We ran HSE06 hybrid DFT on Zn27Se26 (F-43m) and found that its calculated band gap is 2.3 eV.
We ran r²SCAN+U on FeMnLiO₄ (#74) and found that its calculated band gap is 1.2 eV.